First-principles data

Q: What does optB88-vdW give for AlZn$_3$Ba [I4mm]?
A: The cell volume V (10 atoms) is 223.7 Å³.

Q: What does DFT-r2SCAN give for Ba$_5$SSe$_4$ [Immm]?
A: The cell volume V is 719.8 Å³ and the number of atoms in the cell is 20.

Task: estimate the DFT-r2SCAN result for ilmenite-type MnCoO$_3$.
Answer: cell volume V (hexagonal axes, 30 atoms) 284.1 Å³

Task: estimate the bond-order (force field) result for wurtzite CdSe [P6$_3$mc].
Answer: cell volume V 110.5 Å³ and number of atoms in the cell 4

Q: What does PET-OMat-S (machine-learned potential) give for GeSi$_9$ [I-4]?
A: The cell volume V (20 atoms) is 413.9 Å³ and the volume per atom is 20.70 Å³.

Task: estimate the EAM (force field) result for ZrAu3 [Pmmn] (remark: doubtful: it relaxed to a cell whose proportions differ from the given one's by over 8%).
Answer: cell volume V 153.8 Å³ and number of atoms in the cell 8

Task: estimate the optPBE-vdW result for La3GaC [Pm-3m].
Answer: cell volume V 140.2 Å³ and number of formula units Z 1

Task: estimate the PET-OMat-S (machine-learned potential) result for GeVN2 [R-3m].
Answer: cell volume V (hexagonal axes) 123.7 Å³, number of atoms in the cell 12 and volume per atom 10.31 Å³

Q: What does DFT-PBEsol give for Nb$_3$Hf$_4$C$_7$ [C2/m]?
A: The cell volume V (Z = 2) is 325.8 Å³.

Task: estimate the DFT (LDA) result for CO$_2$ [P4$_2$/mnm].
Answer: cell volume V 71.83 Å³ and number of atoms in the cell 6

Q: What does r2SCAN+rVV10 give for Cs2BiCuCl6 [P63mc]?
A: The cell volume V (20 atoms) is 576.6 Å³ and the volume per atom is 28.83 Å³.

Task: estimate the DFT-r2SCAN result for Au$_3$Ag$_2$Mg [Cmmm].
Answer: cell volume V 208.0 Å³, number of formula units Z 2 and volume per atom 17.33 Å³